| crystal | space group | theory | remark | result |
|---|---|---|---|---|
| NbZr₃ | Cmcm | r²SCAN | - | volume of the unit cell 351.8 Å³; number of atoms in the cell 16; volume per atom 21.99 Å³ |
| Cu₁₁Ru | C2/m | r2SCAN+rVV10 | - | unit cell volume (24 atoms) 276.9 Å³; volume per atom 11.54 Å³ |
| CsCoF4 | P-1 | r2SCAN+U | - | unit-cell volume 214.0 Å³; number of atoms in the cell 12; volume per atom 17.83 Å³ |
| MoWO₆ | Pmm2 | PET-OMat-S (machine-learned potential) | - | unit-cell volume 114.6 Å³; number of formula units Z 1 |
| In₇NiCu₈Te₁₆ | P4̄ | r²SCAN | - | unit cell volume 944.6 Å³; number of formula units Z 1; volume per atom 29.52 Å³ |
| Cu2MnGa | P4/nmm | r2SCAN+rVV10 | - | volume of the unit cell 102.7 Å³; number of atoms in the cell 8 |
| Sb₃Se₂S₂ | C2/m | GGA-PBEsol | - | cell volume 385.3 Å³; number of atoms in the cell 14 |
| Pb₂Cs₂O₃ | R3̄m | HSE | - | unit cell volume (hexagonal axes) 583.4 Å³; number of formula units Z 3 |
| B₇P₃Sb₄ | R3m | PW91 | - | unit cell volume (hexagonal axes, 42 atoms) 664.7 Å³ |
| Fe2Co2Ni | C2/m | GGA-PBE | - | volume of the conventional unit cell 112.7 Å³; number of formula units Z 2 |
| Co₄GeSi₃ | R3 | DFT-LDA | - | unit cell volume (hexagonal axes, 24 atoms) 256.3 Å³ |
| Ir₇Hf | Fm3̄m | r²SCAN | - | conventional cell volume 471.4 Å³; number of atoms in the cell 32 |
| MnReCrV | P4/nmm | r²SCAN | - | cell volume 107.4 Å³; number of atoms in the cell 8 |
| CaGe₂O₅ | P1̄ | MACE-MPA-0 (machine-learned potential) | doubtful | unit cell volume 190.3 Å³; number of atoms in the cell 16; volume per atom 11.90 Å³ |
| Pu₂Ac₅S₁₂ | C2/m | r2SCAN+rVV10 | - | cell volume 1119 Å³; number of atoms in the cell 38; volume per atom 29.44 Å³ |
| NiPtTi₂Ge₂ | R3m | MACE-MPA-0 (machine-learned potential) | - | cell volume V (hexagonal axes) 300.5 Å³; number of atoms in the cell 18 |